DFT results

ordered MgSe0.5Te0.5 (I-42d, tetragonal), P = 4.5 GPa / DFT-r2SCAN / calculated band gap: 3.2 eV
Ag2GaGeO6Y (C2, monoclinic) / Hartree-Fock / calculated band gap: 10.5 eV
BaLa2O2 (I4/mmm, tetragonal), in the unit cell of BaY2O2 / BLYP / calculated band gap: 0.0 eV
AgO4Se (C2/c, monoclinic) / DFT-HSE06 / calculated band gap: 1.9 eV
Cd3ZnS3Se (R3m) / DFT-HSE06 / calculated band gap: 2.1 eV
Pb4PuTe5 (I4/mmm) / r2SCAN+rVV10 / calculated band gap: 0.0 eV
AlCs2H6Li (P-3m1, trigonal) / DFT-HSE06 / calculated band gap: 3.7 eV
In3Al2Sb3As2 (Cm), +1% biaxial strain in the (001) plane / optB88-vdW (remark: doubtful: the gap is so narrow that the bands may be crossed or inverted) / calculated band gap: 0.1 eV
TlY2Zn2 (P4/mbm, tetragonal) / DFT-HSE06 / calculated band gap: 0.0 eV
ordered Hf0.5Zr0.5NiSi2 (P4mm, tetragonal) / DFT-HSE06 / calculated band gap: 0.0 eV
Bi2MgTe4 (R-3m, rhombohedral) / DFT-HSE06 / calculated band gap: 1.4 eV
CsLaCdS3 (Cmcm) / DFT-PBEsol / calculated band gap: 2.6 eV